Computed values

FeCo4 [C2/m, No. 12]; PBEsol; cell volume V: 105.5 Å³; number of formula units Z: 2
AuCu3-type TmPt3; PBE0; cell volume V (4 atoms): 66.40 Å³